GeRuSm in P4/nmm, #129; phonons alone in r2SCAN, at 300 K; electronic mean free path ℓ at room temperature calculated with r²SCAN: 3.1 nm
BaZnCl4 in Pnna; r2SCAN + spin-orbit coupling; valence-band spin splitting Δ_v: 0.00 meV; linear-in-k valence-band spin-splitting parameter: 0.00 eV Å; CB spin splitting: 0.00 meV; spin-splitting parameter α of the conduction band: 0.00 eV Å
O3W in P2_1/c, #14, interstitial ruthenium atom (Ru_i); r2SCAN with HSE06 band edges (remark: further charges may be stable); emission FWHM at room temperature for hole capture in charge state +3: 0.60 eV
ordered Al0.8In0.2P0.4Sb0.6 in Imm2, #44; PET-OMat-S (machine-learned potential); compression modulus: 56 GPa
F10Si3 in C2, #5; r2SCAN with independent particles and HSE06's gap, at long wavelengths; independent-particle birefringence Δn in the long-wavelength limit: 0.124; static refractive index in the independent-particle approximation: 1.33
BaFSe2Y in P4/mmm, #123; r2SCAN+rVV10; average electron effective mass: 0.36 m_e
F2NaNbO2 in P2_1/c, #14, (001) slab, top layer O, then NaF; r2SCAN meta-GGA; outward displacement of the outermost O atoms relative to the slab centre: 0.07 Å
BaLaAg10 in Pmmm; r2SCAN meta-GGA; plasma energy: 4.21 eV; square root of the mean-square Fermi velocity: 5.60 ×10⁵ m/s; λ × ρ_0: 17.6 ×10⁻¹⁶ Ω m²; ω_p,min: 3.01 eV; ω_p,max: 5.87 eV; product of resistivity and electron mean free path along the most favourable axis: 10.2 ×10⁻¹⁶ Ω m²
ordered Sn0.8Ge0.2Te0.8Se0.2 in R3m, #160, CB electrons; HSE06 + spin-orbit coupling; S at carrier concentration 1e+18 cm⁻³ and T = 600 K: -100 uV/K; S at carrier concentration 1e+19 cm⁻³ and T = 600 K: -255 uV/K; S at carrier concentration 1e+20 cm⁻³ and T = 600 K: -164 uV/K
ordered InAs0.25P0.25Sb0.5 in I-4, #82, +1% uniaxial strain along [001]; Hartree-Fock; elastic strain energy: 0.668 meV atom⁻¹; uniaxial stress σ (positive in tension): 0.709 GPa
Fe5Zn4 in I4/mmm, #139; r2SCAN, from the optical spectrum; Drude plasma frequency: 5.66 eV
Rh2ZnGe in P4/mmm; r2SCAN meta-GGA; ρ_calc: 10.52 g/cm^3; average nearest-neighbor distance ⟨d_NN⟩: 2.585 Å; a-axis lattice constant: 3.004 Å; lattice parameter c: 6.014 Å; mean distance between the germanium site and the 8 closest atoms: 2.568 Å
B4Fe2Mo in Immm, #71; r2SCAN meta-GGA; Mo 4d electron count per atom (filled states): 5.1; mean energy of the filled molybdenum 4d states measured from the Fermi level: -4.48 eV; Fe 3d electron count per atom (filled states): 6.7; mean energy of the filled iron 3d states measured from the Fermi level: -2.85 eV; B 2p electron count per atom (filled states): 2.6; mean energy of the filled boron 2p states measured from the Fermi level: -5.96 eV
CuTa2W2 in I4/mmm, #139; EAM (force field); compression modulus: 185 GPa
KTlIn2Cl8 in I-4; r2SCAN+rVV10; average QTAIM atomic volume of K: 20.8 Å3; average QTAIM atomic volume of Tl: 29.9 Å3; average QTAIM atomic volume of In: 16.0 Å3; average QTAIM atomic volume of Cl: 33.1 Å3
Ca2K3PaSe6 in C2/m, #12; r2SCAN+rVV10; E above hull: 0.0 meV atom⁻¹; E_coh: 4.40 eV/atom; ρ_calc: 4.27 g/cm^3; heat of formation with spin-orbit effects included: -1.885 eV/atom
MoO5Sn in P2_1/c, #14; r2SCAN+rVV10; mean atomic volume: 11.7 A^3/atom
Se3Y2 in Fddd, #70; HSE06 hybrid DFT; calculated direct band gap: 2.11 eV; bandgap calculated with spin–orbit coupling (SOC): 1.93 eV; calculated minimum vertical band gap in the presence of SOC: 1.96 eV
Na8O18Si6Sn in R-3m, #166; r2SCAN meta-GGA; O 2p electron count per atom (filled states): 5.2; normalized first moment of the occupied O 2p projected density of states about the VBM: -2.24 eV
ReSi3U2 in P6_3/mmc, #194; r2SCAN meta-GGA; ε_2^inter(0.5 eV): 54; ε_2^inter(0.75 eV): 43; ε_2^inter(1 eV): 40; ε_2^inter(1.25 eV): 37; ε_2^inter(1.5 eV): 42; ε_2^inter(2 eV): 24
ordered Mg1.5Cd0.5Hf2Pt3 in Pm, #6; r2SCAN meta-GGA; mean atomic volume: 18.7 A^3/atom
TlGa2Cl8 in C2/m; r2SCAN+rVV10; Cl 3p electron count per atom (filled states): 5.3; normalized first moment of the occupied Cl 3p projected density of states about the VBM: -2.47 eV
MgS4Sr in I222, #23; MACE-MPA-0 (machine-learned potential); min. optical phonon freq. at Γ (imag. as negative): 83.23 cm^-1
CaIrSi2 in Cmcm, #63, 193Ir Mössbauer spectrum; r2SCAN meta-GGA; iridium isomer shift referenced to metallic iridium: 1.26 mm/s
Ga2AlP2Sb in Imm2; MACE-MPA-0 (machine-learned potential); compression modulus: 71 GPa
CoGa2MnRh4 in P4/mmm, #123; r2SCAN meta-GGA; enthalpy of formation: -0.54 eV/atom
C40 Si2Ta; r2SCAN meta-GGA; ρ_calc: 9.11 g/cm^3; energy relative to competing phases: -104 meV atom⁻¹; E_coh: 6.22 eV/atom; D(E_F): 0.31 per eV per atom [experimental value: density = 9140 kg/m³ (C40)]
AlBiSi2 in P222_1, #17; r2SCAN+rVV10; total magnetic moment per atom: 0.00 μ_B/atom
O12P3TiV in R3c, #161; r2SCAN meta-GGA; E above hull: 34 meV atom⁻¹; E_coh: 5.70 eV/atom; ρ_calc: 2.86 g/cm^3
BaO6PdRu in P312, #149; HSE06 hybrid DFT; calculated direct band gap: 0.86 eV
Bi2Sc5Si2 in Cmce, #64; r2SCAN meta-GGA; Sc-3d N(E_F) per eV per Sc atom: 0.90; Si-3p N(E_F) per eV per Si atom: 0.054; Bi-6s N(E_F) per eV per Bi atom: 0.005; Bi-6p N(E_F) per eV per Bi atom: 0.058
SiCl4 in I-43m, at 1 GPa; r2SCAN+D3(BJ); hole effective mass (harmonic mean over directions): 1.676 m_e; median optical transition energy E_med: 10.91 eV